LiMgPtAs in F-43m / rMS-RPBEl / formation energy: -0.60 eV per atom
La4RhSb in C2/c / r²SCAN / formation energy: -0.76 eV per atom
GeAs4STe6 in P-3m1 / rev-vdW-DF2 / formation energy: -0.05 eV per atom
Nb6MnRu in I4/mmm / r²SCAN / formation energy: -0.09 eV per atom
NdPdI in P-3m1 / r²SCAN+rVV10 / formation energy: -1.18 eV per atom
HfRuIrIn in F-43m / r²SCAN / formation energy: -0.73 eV per atom
CaScHfPt2 in I-4m2 / r²SCAN / formation energy: -1.01 eV per atom
SrTiIrIn in F-43m / GGA-PBEsol / formation energy: -0.04 eV per atom